DFT results

CaNiRhGa2 (I-4m2)
functional: DFT (r2SCAN)
reflectivity at 450 nm: 51 %
reflectivity at 550 nm: 58 %
reflectivity at 633 nm: 59 %
reflectivity at 650 nm: 59 %

AuCu3-type Ga₃Np
functional: DFT (r2SCAN)
reflectivity at 450 nm: 63 %
reflectivity at 550 nm: 67 %
reflectivity at 633 nm: 66 %
reflectivity at 650 nm: 65 %

monoclinic Au₆Cu₂Pd (C2/m)
functional: DFT (r2SCAN)
reflectivity at 450 nm: 51 %
reflectivity at 550 nm: 58 %
reflectivity at 633 nm: 64 %
reflectivity at 650 nm: 65 %

orthorhombic Cu₉La₃Ni₂ (Immm)
functional: DFT (r2SCAN)
reflectivity at 450 nm: 51 %
reflectivity at 550 nm: 53 %
reflectivity at 633 nm: 59 %
reflectivity at 650 nm: 60 %

orthorhombic InIr₂Zr (Pmmm)
functional: DFT (r2SCAN)
reflectivity at 450 nm: 52 %
reflectivity at 550 nm: 49 %
reflectivity at 633 nm: 49 %
reflectivity at 650 nm: 49 %

hexagonal GaPrZn (P6₃/mmc)
functional: DFT (r2SCAN)
reflectivity at 450 nm: 36 %
reflectivity at 550 nm: 42 %
reflectivity at 633 nm: 46 %
reflectivity at 650 nm: 47 %

hexagonal BaHfSe₃ (P6₃/mmc)
functional: r2SCAN+rVV10
reflectivity at 450 nm: 34 %
reflectivity at 550 nm: 27 %
reflectivity at 633 nm: 24 %
reflectivity at 650 nm: 23 %

Sc3PdZn3Ge2 (P-62m)
functional: DFT (r2SCAN)
reflectivity at 450 nm: 50 %
reflectivity at 550 nm: 47 %
reflectivity at 633 nm: 49 %
reflectivity at 650 nm: 50 %

TaS2 (R-3m)
functional: r2SCAN+rVV10
reflectivity at 450 nm: 23 %
reflectivity at 550 nm: 43 %
reflectivity at 633 nm: 46 %
reflectivity at 650 nm: 46 %

orthorhombic AlCa₈Mg₂ (Imm2)
functional: DFT (r2SCAN)
reflectivity at 450 nm: 63 %
reflectivity at 550 nm: 62 %
reflectivity at 633 nm: 66 %
reflectivity at 650 nm: 68 %

tetragonal AsLaOZr (P4/nmm)
functional: DFT (r2SCAN)
reflectivity at 450 nm: 34 %
reflectivity at 550 nm: 30 %
reflectivity at 633 nm: 28 %
reflectivity at 650 nm: 27 %

tetragonal Mg₂SiSrZn (I4mm)
functional: DFT (r2SCAN)
reflectivity at 450 nm: 51 %
reflectivity at 550 nm: 60 %
reflectivity at 633 nm: 59 %
reflectivity at 650 nm: 59 %

monoclinic Pt₃Te₂ (C2/c)
functional: DFT (r2SCAN)
reflectivity at 450 nm: 50 %
reflectivity at 550 nm: 54 %
reflectivity at 633 nm: 57 %
reflectivity at 650 nm: 58 %

orthorhombic CaGa₂PdSi (Cmcm)
functional: DFT (r2SCAN)
reflectivity at 450 nm: 50 %
reflectivity at 550 nm: 50 %
reflectivity at 633 nm: 54 %
reflectivity at 650 nm: 55 %

monoclinic SSe₂Te₃Y₆ (C2/m)
functional: r2SCAN+rVV10
reflectivity at 450 nm: 22 %
reflectivity at 550 nm: 41 %
reflectivity at 633 nm: 52 %
reflectivity at 650 nm: 54 %

tetragonal Cu₂Ge₂La (P4/nmm)
functional: DFT (r2SCAN)
reflectivity at 450 nm: 49 %
reflectivity at 550 nm: 49 %
reflectivity at 633 nm: 51 %
reflectivity at 650 nm: 51 %

tetragonal AlIn₃Sr (I4mm)
functional: DFT (r2SCAN)
reflectivity at 450 nm: 71 %
reflectivity at 550 nm: 59 %
reflectivity at 633 nm: 59 %
reflectivity at 650 nm: 59 %

monoclinic Ca₂GaGe (P2₁/m)
functional: DFT (r2SCAN)
reflectivity at 450 nm: 43 %
reflectivity at 550 nm: 45 %
reflectivity at 633 nm: 43 %
reflectivity at 650 nm: 43 %

Ca2Cu2Ag (P4/mbm)
functional: DFT (r2SCAN)
reflectivity at 450 nm: 55 %
reflectivity at 550 nm: 71 %
reflectivity at 633 nm: 70 %
reflectivity at 650 nm: 72 %

tetragonal HfMo₂Nb₃ (P4/mmm)
functional: DFT (r2SCAN)
reflectivity at 450 nm: 57 %
reflectivity at 550 nm: 63 %
reflectivity at 633 nm: 64 %
reflectivity at 650 nm: 64 %

orthorhombic Pt₃Zn₅ (Cmmm)
functional: DFT (r2SCAN)
reflectivity at 450 nm: 48 %
reflectivity at 550 nm: 55 %
reflectivity at 633 nm: 63 %
reflectivity at 650 nm: 64 %

orthorhombic Co₂MoNb₂Ta (Fmm2)
functional: DFT (r2SCAN)
reflectivity at 450 nm: 58 %
reflectivity at 550 nm: 61 %
reflectivity at 633 nm: 64 %
reflectivity at 650 nm: 64 %

orthorhombic C₂IrY (Amm2)
functional: DFT (r2SCAN)
reflectivity at 450 nm: 32 %
reflectivity at 550 nm: 38 %
reflectivity at 633 nm: 44 %
reflectivity at 650 nm: 45 %

YMgAuGa (F-43m)
functional: DFT (r2SCAN)
reflectivity at 450 nm: 59 %
reflectivity at 550 nm: 61 %
reflectivity at 633 nm: 56 %
reflectivity at 650 nm: 55 %

Nd2MgNi2 (P4/mbm)
functional: DFT (r2SCAN)
reflectivity at 450 nm: 62 %
reflectivity at 550 nm: 61 %
reflectivity at 633 nm: 61 %
reflectivity at 650 nm: 60 %

cubic CrGeMnRh (F4̄3m)
functional: DFT (r2SCAN)
reflectivity at 450 nm: 45 %
reflectivity at 550 nm: 46 %
reflectivity at 633 nm: 47 %
reflectivity at 650 nm: 47 %

orthorhombic Ge₃La₂Pd (Fmmm)
functional: DFT (r2SCAN)
reflectivity at 450 nm: 45 %
reflectivity at 550 nm: 47 %
reflectivity at 633 nm: 48 %
reflectivity at 650 nm: 48 %

orthorhombic CuIn₂Zn (Amm2)
functional: DFT (r2SCAN)
reflectivity at 450 nm: 83 %
reflectivity at 550 nm: 83 %
reflectivity at 633 nm: 83 %
reflectivity at 650 nm: 82 %

Y6AsP2Se3 (C2/m)
functional: DFT (r2SCAN)
reflectivity at 450 nm: 24 %
reflectivity at 550 nm: 17 %
reflectivity at 633 nm: 8 %
reflectivity at 650 nm: 8 %

orthorhombic AlMg₄Sc₃ (Immm)
functional: DFT (r2SCAN)
reflectivity at 450 nm: 59 %
reflectivity at 550 nm: 67 %
reflectivity at 633 nm: 68 %
reflectivity at 650 nm: 68 %

tetragonal Au₂InTi₂ (P4/mbm)
functional: DFT (r2SCAN)
reflectivity at 450 nm: 53 %
reflectivity at 550 nm: 57 %
reflectivity at 633 nm: 56 %
reflectivity at 650 nm: 56 %

SrCa2Cu (Cmcm)
functional: DFT (r2SCAN)
reflectivity at 450 nm: 57 %
reflectivity at 550 nm: 73 %
reflectivity at 633 nm: 74 %
reflectivity at 650 nm: 73 %